Computed values

compound & symmetry & system & method & remark & result \\
\hline
ZrTi5Zn4 & P4/mmm & - & DFT-r2SCAN & - & electrons per atom (filled shells, Zr 4d) 3.3; band centre from the Fermi level (filled shells, Zr 4d) -1.48 eV; electrons per atom (filled shells, Ti 3d) 3.1; band centre from the Fermi level (filled shells, Ti 3d) -1.33 eV; electrons per atom (filled shells, Zn 3d) 9.9; band centre from the Fermi level (filled shells, Zn 3d) -7.32 eV \\
Sc3Ni2Zn9 & Immm & (001) surface, no spin & DFT-r2SCAN & - & surface energy 1.11 J/m² \\
Ba4PSe2Br & P2/m & - & r2SCAN+rVV10 & - & electrons per atom (filled shells, Br 4p) 5.8; band centre from the valence band top (filled shells, Br 4p) -4.98 eV \\
Sc7Ni2S2 & Imm2 & - & DFT-r2SCAN & - & bulk modulus 88 GPa \\
Ru2As3P & Pm & - & HSE06+SOC & - & undoped Seebeck coefficient (best conducting, 600 K) 493 μV/K; undoped Seebeck coefficient (best conducting, 900 K) 322 μV/K; undoped Seebeck coefficient (second, 600 K) 143 μV/K; undoped Seebeck coefficient (second, 900 K) 20 μV/K; undoped Seebeck coefficient (third, 600 K) 172 μV/K; undoped Seebeck coefficient (third, 900 K) 132 μV/K \\
K5AuAs2 & P63/mmc & - & r2SCAN+SOC & The undoped crystal's own electrons and holes change the coefficient by 10 μV/K or more up to 10¹⁸ per cm³ at 600 K and up to 10¹⁹ at 900 K, and the second set's often at heavier doping and lower temperature too. Those values, of which some even have their sign reversed, hang on the gap, and on giving electrons and holes the same relaxation time. r2SCAN usually makes a gap too narrow. HSE06 gives these bands a gap of 1.00 eV & undoped conductivity over relaxation time (600 K) 0.0094 ×10¹⁸ per Ω m s; undoped conductivity over relaxation time (900 K) 0.17 ×10¹⁸ per Ω m s \\
orthorhombic Y3Zn2In9 & Immm & - & DFT-r2SCAN & - & field gradient Vzz (Zn) -1.74 ×10²¹ V/m²; field gradient's asymmetry (Zn) 0.73; quadrupole coupling size (Zn) 5.14 MHz; highest NQR line (Zn) 1.42 MHz \\
triclinic Ba2Cu2FeF12 & P-1 & - & r2SCAN+U & - & nearest neighbours (Cu–F) 1.86 Å; nearest neighbours (Fe–F) 1.90 Å; nearest neighbours (Ba–F) 2.70 Å \\
CaRh2O4 & Fd-3m & holes & HSE06+SOC & - & Seebeck coefficient at 900 K (doping 1e+18 per cm³) 842 μV/K; Seebeck coefficient at 900 K (doping 1e+19 per cm³) 644 μV/K; Seebeck coefficient at 900 K (doping 1e+20 per cm³) 446 μV/K; Seebeck coefficient at 900 K (doping 1e+21 per cm³) 249 μV/K \\
tetragonal Cu2BeSnSe4 & I-4 & - & DFT-HSE06 & - & calculated least direct gap 1.23 eV \\
monoclinic CoPd5Bi4Se4 & C2 & double counting: fixed, bands: pbesol, kelvin: 600 & PBEsol+DMFT at 600 K with a fixed double counting & - & magnetic ions' share of the states at the poorer edge of the gap by DMFT, taken as 0 if there is no gap or a wide band sets it 0.00 % \\
orthorhombic NdBr3 & Cmcm & temperature: 300 K & r2SCAN+rVV10 & - & lattice thermal conductivity (a) 3.1 W/(m K); lattice thermal conductivity (b) 0.67 W/(m K); lattice thermal conductivity (c) 2.4 W/(m K) \\
orthorhombic AgF2 & - & temperature: 300 K & DFT-r2SCAN & - & lattice thermal conductivity (a) 3.7 W/(m K); lattice thermal conductivity (b) 4.5 W/(m K); lattice thermal conductivity (c) 1.3 W/(m K) \\
Sr2Pt4ZnGa3 & P-4m2 & - & DFT-r2SCAN & - & unscreened plasma energy of free electrons 4.69 eV; least unscreened plasma energy over polarisations 3.66 eV; lowest plasmon 12.35 eV; plasmonic quality −ε1/ε2 at 633 nm 0.67; sunlight absorbed by an opaque piece 34 %; daylight through a 10 nm film 34 % \\
HfPt4Zn2In & P4/mmm & - & DFT-r2SCAN & - & reflectance (450 nm) 50 %; reflectance (550 nm) 53 %; reflectance (633 nm) 48 %; reflectance (650 nm) 49 % \\
Bi6MoO12 & R-3 & electrons & r2SCAN+SOC & - & highest power factor over relaxation time (300 K) 14 ×10¹⁰ W/(m K² s); highest power factor over relaxation time (600 K) 27 ×10¹⁰ W/(m K² s); highest power factor over relaxation time (900 K) 33 ×10¹⁰ W/(m K² s) \\